formula	space group	method	result
CuV3O8	P-1	r2SCAN	effective density of valence states at 300 K 1.3e+20 per cm³; distance to the next valence band of its spin 1.07 eV; distance to the valence top of the other spin 0.88 eV
RuO2(110) [P42/mnm] grown on Li3Sb(110) [Fm-3m]	-	r2SCAN+rVV10	shortest distance across 1.78 Å; interface dipole 1.03 eV